Simulation summary

When V₃Ga (#194) is calculated with PBEsol+DMFT, the largest lasting magnetic moment of any d shell in the paramagnetic regime is 0.448 μ_B, the highest instantaneous on-site magnetic moment of the d electrons is 1.923 μ_B and the quasi-particle mass in units of the bare band mass is 1.459.
We ran PBEsol+DMFT on CoSi2 (I4/mcm) and found that its largest lasting magnetic moment of any d shell in the paramagnetic regime is 0.068 μ_B, its highest instantaneous on-site magnetic moment of the d electrons is 1.321 μ_B and its quasi-particle mass in units of the bare band mass is 1.154.